Simulation summary

hcp Ni in #194 was studied in PBEsol, where its cell volume V (2 atoms) equals 20.79 Å³.
Within r²SCAN, Mo₁₁Ta₅ in #6 is found to have a cell volume V of 260.3 Å³, a number of atoms in the cell of 16 and a volume per atom of 16.27 Å³.
Within r2SCAN+rVV10, PdSeTe in #156 is found to have a cell volume V of 66.06 Å³ and a number of formula units Z of 1.
CdCoGd₄ in #216 was studied in r²SCAN, where its cell volume V equals 2522 Å³ and its number of atoms in the cell equals 96.
Fe3OF7 in Cc was studied in r2SCAN+U, where its cell volume V equals 598.8 Å³, its number of formula units Z equals 4 and its volume per atom equals 13.61 Å³.
Li₃O₄P in #121 was studied in LDA, where its cell volume V equals 147.5 Å³, its number of formula units Z equals 2 and its volume per atom equals 9.217 Å³.
Within PET-MAD-S 1.6 (machine-learned potential), ScGa2AlN4 in P-42m is found to have a cell volume V (8 atoms) of 95.02 Å³ and a volume per atom of 11.88 Å³.
Within r²SCAN, As₄CaCo₄La in #123 is found to have a cell volume V (Z = 1) of 167.9 Å³.
Pd3Te2 in R32 was studied in r²SCAN, where its cell volume V (hexagonal axes, 15 atoms) equals 323.0 Å³.
Na2PbGeCl6 in R3 was studied in LDA, where its cell volume V (hexagonal axes) equals 743.6 Å³, its number of formula units Z equals 3 and its volume per atom equals 24.79 Å³.
Within PBEsol, Mg6ZnSn in Amm2 (remark: doubtful: it relaxed to a cell whose proportions differ from the given one's by over 8%) is found to have a cell volume V of 340.8 Å³, a number of atoms in the cell of 16 and a volume per atom of 21.30 Å³.
Within PBEsol, AsSbSeTe₂ in #5 is found to have a cell volume V of 563.6 Å³, a number of atoms in the cell of 20 and a volume per atom of 28.18 Å³.